* CoMn (space group Pnma): r2SCAN formation energy 0.35 eV per atom
* Al3GaLa2Pd4 (space group P-4m2): mBEEF formation energy -0.99 eV per atom
* EuNiGe (space group P21/c): r2SCAN formation energy -0.62 eV per atom
* Al2LaPt4Zn (space group R-3m): r2SCAN formation energy -1.04 eV per atom
* Au2SbSn (space group P4/mmm): r2SCAN formation energy -0.07 eV per atom
* Mo3IrRhAl3 (space group P3m1): HSE06 (remark: doubtful: it includes the strain energy of another functional's geometry) formation energy -0.41 eV per atom
* Ba2Cd(OH)6 (space group P21/c): r2SCAN formation energy -1.70 eV per atom
* As12Fe3RhY (space group P2_1/m): r2SCAN formation energy -0.38 eV per atom
* FeO6RuSr2 (space group P1): r2SCAN formation energy -2.23 eV per atom
* Cs3SeTaTe3 (space group R3m): r2SCAN formation energy -1.11 eV per atom
* CaCl8Li2Pu (space group P-1): r2SCAN+rVV10 formation energy -2.26 eV per atom
* CrHg11Mg4S16 (space group I-42m): r2SCAN+rVV10 formation energy -0.57 eV per atom